Q: What does hybrid DFT (HSE06) give for a F_O center in Lu4Ba3O9 (space group R3) (Wyckoff 9b, (x, y, z) = (0.0, 0.54, 0.58))?
A: The zero phonon line (hole capture at charge 0) is 4.63 eV, the relaxation energy (hole capture at charge 0) is 0.73 eV, the mean phonon energy (hole capture at charge 0) is 42 meV, the lower bound on the Huang Rhys factor (hole capture at charge 0) is 17.5, the classical barrier to nonradiative capture (hole capture at charge 0) is 5.17 eV and the emission peak if radiative (hole capture at charge 0) is 3.90 eV.

Q: What does DFT (r2SCAN) give for the Ga3Pd4Ca (0001) surface (space group P63/mmc)?
A: The work function is 2.25 eV.

Task: estimate the DFT (r2SCAN) result for ScCa2O3 (space group Immm).
Answer: nearest neighbours (Sc–O) 2.22 Å and nearest neighbours (Ca–O) 2.33 Å

Task: estimate the DFT (r2SCAN) result for Ba6ZrO8 (space group Fm-3m) (at 300 K).
Answer: median free path (heat carriers) 9.3 nm, median speed (heat carriers) 2.5 km/s and median lifetime (heat carriers) 4.7 ps

Task: estimate the DFT (r2SCAN) result for Ta4Ti2Ge2C3N (space group R-3m).
Answer: net magnetic moment 0.00 μB/atom

Task: estimate the r2SCAN+rVV10 result for the Tl3Sr5 (103) surface (space group I4/mcm).
Answer: surface energy 0.60 J/m2

Task: estimate the PET-OMat-S (machine-learned potential) result for Ti2Co8Zn3InGa2 (space group I4/mmm).
Answer: formation energy -0.22 eV/atom

Task: estimate the optB88-vdW result for the (10-10) surface of AuAlS2 (space group R-3m) (10.2 Å film) (remark: doubtful: the gap is so narrow that the bands may be crossed or inverted).
Answer: calculated band gap 0.02 eV